Calculated properties

When Hf2N2S in Immm is calculated with r²SCAN shifted to the HSE06 gap, the n(0) is 2.58, the optical permittivity ε_opt is 6.65, the index of refraction at 589 nm is 2.71, the Δn(λ → ∞) is 0.323, the birefringence at 589 nm is 0.398 and the Abbe number is 15. We ran r²SCAN+U shifted to the HSE06 gap on Mg30MnVO32 in P4/mmm and found that its n(0) is 1.72, its optical permittivity ε_opt is 2.96, its index of refraction at 589 nm is 1.74, its Δn(λ → ∞) is 0.001, its birefringence at 589 nm is 0.001 and its Abbe number is 59. We ran r²SCAN+rVV10 shifted to the HSE06 gap on Ba2ScInTe5 in Cmc2_1 and found that its n(0) is 2.83, its optical permittivity ε_opt is 7.99, its index of refraction at 589 nm is 3.39, its Δn(λ → ∞) is 0.123, its birefringence at 589 nm is 0.460 and its threshold energy for direct absorption of 1 per micrometer is 1.60 eV. When Cs2KMo3F12 in R-3m is calculated with r²SCAN+U shifted to the HSE06 gap, the n(0) is 1.55, the optical permittivity ε_opt is 2.40, the index of refraction at 589 nm is 1.56, the Δn(λ → ∞) is 0.035, the birefringence at 589 nm is 0.036 and the Abbe number is 50. We ran r²SCAN shifted to the HSE06 gap + SOC on LuTeI in P3m1 and found that its n(0) is 2.47, its optical permittivity ε_opt is 6.10, its index of refraction at 589 nm is 2.69, its Δn(λ → ∞) is 0.173, its birefringence at 589 nm is 0.274 and its threshold energy for direct absorption of 1 per micrometer is 3.08 eV. We ran r²SCAN+rVV10 shifted to the HSE06 gap on KLiCeSe3 in P2_1/m and found that its n(0) is 2.39, its optical permittivity ε_opt is 5.71, its index of refraction at 589 nm is 2.99, its Δn(λ → ∞) is 0.287, its birefringence at 589 nm is 0.798 and its threshold energy for direct absorption of 1 per micrometer is 2.11 eV. When In2CrSnCl6 in P-1 is calculated with r²SCAN+U+rVV10 shifted to the HSE06 gap, the n(0) is 2.07, the optical permittivity ε_opt is 4.29, the index of refraction at 589 nm is 2.16, the Δn(λ → ∞) is 0.040, the birefringence at 589 nm is 0.051 and the threshold energy for direct absorption of 1 per micrometer is 2.65 eV. We ran r²SCAN+rVV10 shifted to the HSE06 gap on Rb2LiNp2S6 in C2/m and found that its n(0) is 2.66, its optical permittivity ε_opt is 7.07, its index of refraction at 589 nm is 2.53, its Δn(λ → ∞) is 1.020, its birefringence at 589 nm is 0.372 and its threshold energy for direct absorption of 1 per micrometer is 1.00 eV.